BaCaO6Ti2 (space group Imm2)
functional: rigid-ion Morse (force field)
remark: doubtful
conventional cell volume: 243.2 Å³
number of formula units Z: 2

HN3Si2 (space group Cmc2_1)
functional: DFT (r2SCAN)
cell volume V (Z = 4): 240.2 Å³

Ag2Cs2HfS2Se2 (space group C2)
functional: DFT (PBEsol)
unit cell volume: 525.3 Å³
number of formula units Z: 2

ZrTiC2 (space group R-3m)
functional: DFT (PBEsol)
cell volume (hexagonal axes): 135.8 Å³
number of formula units Z: 3

Ga2S3Te2 (space group C2/m)
functional: SevenNet-0+D3(BJ) (machine-learned potential)
unit cell volume: 359.6 Å³
number of formula units Z: 2

CdO5PtSr2 (space group Immm)
functional: vdW-DF2
unit cell volume: 289.1 Å³
number of formula units Z: 2

Br3CaIn (space group Cmcm)
functional: DFT (r2SCAN)
unit cell volume (Z = 4): 655.4 Å³

CuPtSn2 (space group P-3m1)
functional: DFT (r2SCAN)
volume of the conventional unit cell (4 atoms): 78.08 Å³

NScZr3 (space group Cmcm)
functional: PET-OMat-S (machine-learned potential)
unit cell volume: 386.2 Å³
number of formula units Z: 4

Pt2AlGe (space group Pmc21)
functional: DFT (r2SCAN)
unit-cell volume: 127.7 Å³
number of formula units Z: 2

La3O24Y13 (space group C2)
functional: DFT (r2SCAN)
unit cell volume (80 atoms): 1244 Å³

AlCo2U2 (space group P4/mbm)
functional: PET-OMat-S (machine-learned potential)
volume of the conventional unit cell: 169.8 Å³
number of formula units Z: 2

YRhZnSi (space group I41/amd)
functional: DFT (r2SCAN)
unit-cell volume: 569.9 Å³
number of atoms in the cell: 32

ordered W0.75Mo0.25 (space group P4/mmm)
functional: DFT (PBEsol)
volume of the conventional unit cell (4 atoms): 62.41 Å³

LaMoN2 (space group P4/mmm)
functional: hybrid DFT (HSE06)
volume of the unit cell (Z = 1): 56.61 Å³
volume per atom: 14.15 Å³

Ag2Zn3Ga3 (space group R32)
functional: hybrid DFT (HSE06)
volume of the conventional unit cell (hexagonal axes, Z = 3): 398.3 Å³

Nb2O6PbSr (space group P4/mmm)
functional: optB88-vdW
volume of the conventional unit cell (Z = 1): 135.5 Å³
volume per atom: 13.55 Å³

TiNb5N6 (space group P-62m)
functional: PET-OMat-S (machine-learned potential)
unit cell volume: 128.7 Å³
number of formula units Z: 1

alpha-Bi2O5Se
functional: HSE06+D3(BJ)
unit-cell volume (64 atoms): 994.5 Å³

CSi6Sn (space group Cm)
functional: GFN1-xTB (tight binding)
unit cell volume: 311.7 Å³
number of atoms in the cell: 16

AsO4V (space group I4_1md)
functional: hybrid DFT (HSE06)
unit cell volume (Z = 4): 232.1 Å³
volume per atom: 9.670 Å³

In3Li5O4 (space group C2/m)
functional: DFT (PBE)
volume of the conventional unit cell: 365.8 Å³
number of atoms in the cell: 24
volume per atom: 15.24 Å³

ordered Cd0.8Hg0.2S0.2Se0.2Te0.6 (space group Cm)
functional: Stillinger-Weber (force field)
unit cell volume: 612.6 Å³
number of atoms in the cell: 20

PbBi2O4 (space group P2)
functional: optB86b-vdW
unit cell volume (Z = 8): 1022 Å³

Fe4Pt5 (space group I4/mmm)
functional: hybrid DFT (HSE06)
remark: doubtful
unit cell volume (Z = 2): 259.7 Å³

Sb2SeTe2 (space group R3m)
functional: r²SCAN+D3(BJ)
cell volume (hexagonal axes): 459.1 Å³
number of formula units Z: 3

HfPt2S3Se3 (space group P3m1)
functional: rVV10
volume of the conventional unit cell (9 atoms): 195.2 Å³

Fe2GeSiY (space group I4mm)
functional: DFT (r2SCAN)
remark: doubtful: it relaxed to a cell whose proportions differ from the given one's by over 8%
unit-cell volume: 161.3 Å³
number of formula units Z: 2
volume per atom: 16.13 Å³

Li2MgHgF8 (space group Cmmm)
functional: DFT (r2SCAN)
unit cell volume: 276.7 Å³
number of formula units Z: 2
volume per atom: 11.53 Å³

TbFe6Al6 (space group Immm)
functional: DFT (r2SCAN)
cell volume: 369.2 Å³
number of atoms in the cell: 26

ordered Sn0.5Ge0.5Se0.75Te0.25 (space group Pm)
functional: rev-vdW-DF2
volume of the conventional unit cell (8 atoms): 213.3 Å³

AlCuPd2 (space group Fm-3m)
functional: DFT (r2SCAN)
cell volume V: 217.3 Å³
number of atoms in the cell: 16